DFT results

G0W0 from r2SCAN predicts that K8Sr2W4ReO20(AsO4) in P1 (start: r²SCAN) has a lowest direct r2SCAN+G0W0 bandgap of 5.81 eV and an energy difference between the lowest direct and fundamental quasiparticle gaps (G₀W₀, r²SCAN starting point) of 0.02 eV.